{"formula": "tungsten ditelluride (001)/tin disulfide (0001)", "xc": "r²SCAN+rVV10", "minimum interfacial distance [Å]": 3.71, "interface dipole potential [eV]": -0.634}
{"formula": "tetragonal NiTi₃Zn₂", "sg": "P4/mmm, #123", "xc": "r²SCAN+rVV10", "max. atomic moment [μ_B]": 0.66, "saturation magnetic polarisation Js [T]": 0.19, "modulus of the electron spin polarization P(EF) [%]": 5}
{"formula": "triclinic Br₅ClGaGeRb", "sg": "P1, #1", "xc": "DFT-PBEsol", "E_f [eV per atom]": -1.09}
{"formula": "monoclinic F₁₀Hf₂Sr", "sg": "C2/c, #15", "xc": "DFT-HSE06", "ion-clamped dielectric constant": 2.16, "RI": 1.47, "birefringence Δn": 0.012, "normal-incidence reflectivity from ε∞": 0.036, "electronic polarisability [Å³ per formula unit]": 12.7}
{"formula": "3C-CSi", "sg": "F4̄3m, #216", "case": "migration of the Sn interstitial, q = +2", "xc": "DFT-HSE06", "remark": "The final single points moved r2SCAN's barrier by +0.29 eV, so it depends on the k-points, or on which electronic state a run finds; In r2SCAN another form that isn't compact lies up to 0.3 eV below the one that the barrier counts from; At the lowest form or the saddle a carrier is only weakly bound, and spreads over much of the supercell; At the highest saddle the closed shell isn't the lowest electronic state", "3D migration energy barrier Em [eV]": 4.13}
{"formula": "tetragonal MgPd₂Pt₅", "sg": "I4/mmm, #139", "xc": "DFT-r2SCAN", "average volume per atom [Å³/atom]": 15.1}
{"formula": "monoclinic Bi₃InS₆", "sg": "P2₁/m, #11", "xc": "r²SCAN+rVV10", "electric field gradient (EFG) Vzz at indium nuclei [×10²¹ V/m²]": -11.3, "ηQ(In)": 0.24, "magnitude of CQ(In) [MHz]": 211, "maximum indium nuclear quadrupole resonance (NQR) frequency [MHz]": 35.0}
{"formula": "monoclinic C₁₅H₁₄BrNO", "sg": "C2, #5", "xc": "r²SCAN+rVV10", "electric field gradient (EFG) Vzz at oxygen nuclei [×10²¹ V/m²]": 13.3, "ηQ(O)": 0.33, "magnitude of CQ(O) [MHz]": 8.23, "maximum oxygen nuclear quadrupole resonance (NQR) frequency [MHz]": 2.42, "electric field gradient (EFG) Vzz at nitrogen nuclei [×10²¹ V/m²]": -7.42, "ηQ(N)": 0.15}
{"formula": "monoclinic Ag₂S₃Te", "sg": "Cc, #9", "case": "Te-site vacancy (VTe), at the chemical potential limit most favorable to the defect", "xc": "r²SCAN with HSE06 band edges", "remark": "further charges may be stable", "formation energy in the -4 charge state with the Fermi level at the valence band maximum [eV]": 7.85}
{"formula": "tetragonal Cr₂MoV", "sg": "P4/mmm, #123", "xc": "DFT-r2SCAN", "DOS at EF [per eV per atom]": 0.44}
{"formula": "cubic CaO₄Y₂", "sg": "Fd3̄m, #227", "xc": "DFT-r2SCAN", "average on-site harmonic force constant for calcium [N/m]": 130, "average on-site harmonic force constant for yttrium [N/m]": 253, "average on-site harmonic force constant for oxygen [N/m]": 150}
{"formula": "stannite-type Cu₂GeHgS₄", "case": "Ge antisite on the Cu site (GeCu), at the chemical potential limit most favorable to the defect", "xc": "r²SCAN with HSE06 band edges", "remark": "further charges may be stable", "formation energy in the +3 charge state with the Fermi level at the valence band maximum [eV]": 0.36, "formation energy in the +2 charge state with the Fermi level at the valence band maximum [eV]": 0.68, "formation energy in the +1 charge state with the Fermi level at the valence band maximum [eV]": 1.01, "formation energy in the 0 charge state with the Fermi level at the valence band maximum [eV]": 2.09}
{"formula": "rhombohedral AsGe₃S₄Y₈", "sg": "R3̄m, #166", "xc": "DFT-r2SCAN", "number of 4d electrons per yttrium atom in filled states": 2.0, "number of 4s electrons per germanium atom in filled states": 1.3, "centroid of the occupied Ge 4s PDOS (EF = 0) [eV]": -8.16, "number of 4p electrons per germanium atom in filled states": 3.2, "centroid of the occupied Ge 4p PDOS (EF = 0) [eV]": -1.67, "number of 4s electrons per arsenic atom in filled states": 1.5}
{"formula": "cuprite (Cu₂O)", "xc": "DFT-r2SCAN", "remark": "no self-trapped carrier was found", "stabilisation energy of the self-trapped hole relative to the delocalised hole [eV]": 0.00}
{"formula": "Lu", "sg": "P63/mmc", "xc": "RPBE", "spin magnetic moment of Lu [μ_B]": 0.00}
{"formula": "orthorhombic Mg₁₄NiO₁₆Zn", "sg": "Pmmm, #47", "xc": "r²SCAN+U", "nearest-neighbour Mg–O distance [Å]": 2.08, "nearest-neighbour Ni–O distance [Å]": 2.09, "nearest-neighbour Zn–O distance [Å]": 2.10}
{"formula": "tetragonal AgHf₂", "sg": "I4/mmm, #139", "xc": "DFT-r2SCAN", "ħω_ph at 50% of cumulative ρ(77 K) [meV]": 11}
{"formula": "tetragonal GeSe₂", "sg": "I4̄2d, #122", "xc": "DFT-PBEsol", "E_f [eV per atom]": -0.23, "experiment": "GeSe2 (phase not stated): formation enthalpy = -93.2 kJ/mol, or -0.322 eV/atom (single crystal, 298.15 K, mean of two discrepant calorimetric methods, uncertainty 12 kJ/mol, fluorine combustion)"}
{"formula": "monoclinic CuF₁₆Sb₂Xe₂", "sg": "P2₁/c, #14", "xc": "r²SCAN+U+rVV10", "magnitude of CQ(Sb) [MHz]": 72.7, "maximum antimony nuclear quadrupole resonance (NQR) frequency [MHz]": 20.3, "electric field gradient (EFG) Vzz at xenon nuclei [×10²¹ V/m²]": 259, "ηQ(Xe)": 0.02, "magnitude of CQ(Xe) [MHz]": 714, "maximum xenon nuclear quadrupole resonance (NQR) frequency [MHz]": 357}
{"formula": "GeSb2Te4", "sg": "R3m", "case": "interstitial H", "xc": "DD-RSH-CAM", "remark": "further charges may be stable", "charge-state transition level (+/-) referenced to the VBM [eV]": 0.07, "charge-state transition level (+/-) under the CBM [eV]": 0.26}
{"formula": "Ni4Cu", "sg": "Immm", "xc": "DFT-r2SCAN", "saturation magnetic polarisation Js [T]": 0.58, "P(EF) [%]": -69}
{"formula": "monoclinic AgBi₂FSe₃", "sg": "P2₁/m, #11", "xc": "r²SCAN shifted to the HSE06 gap with spin–orbit coupling", "refractive index n (λ → ∞)": 4.07, "ion-clamped dielectric constant": 16.6, "refractive index at 589 nm": 4.27, "long-wavelength Δn": 0.873, "birefringence at a wavelength of 589 nm": 0.573, "direct absorption onset at α = 1 μm⁻¹ [eV]": 0.98}
{"formula": "BaLaCuSe3", "sg": "Pnma", "xc": "r²SCAN+rVV10", "rms displacement u_rms of Ba along [100] at T = 298 K [Å]": 0.123, "r.m.s. amplitude of vibration of barium parallel to the b axis at 298 K [Å]": 0.090, "rms displacement of Ba along c at 298 K [Å]": 0.104, "rms displacement u_rms of La along [100] at T = 298 K [Å]": 0.086, "r.m.s. amplitude of vibration of lanthanum parallel to the b axis at 298 K [Å]": 0.082, "rms displacement of La along c at 298 K [Å]": 0.106}
{"formula": "orthorhombic B₂O₆RbSb", "sg": "Pmn2₁, #31", "xc": "DFT-r2SCAN", "number of 4p electrons per rubidium atom in filled states": 6.0, "VBM-referenced center of mass of the occupied Rb 4p partial DOS [eV]": -8.53, "number of 5s electrons per antimony atom in filled states": 0.6, "VBM-referenced center of mass of the occupied Sb 5s partial DOS [eV]": -9.12, "number of 5p electrons per antimony atom in filled states": 1.1, "VBM-referenced center of mass of the occupied Sb 5p partial DOS [eV]": -5.66}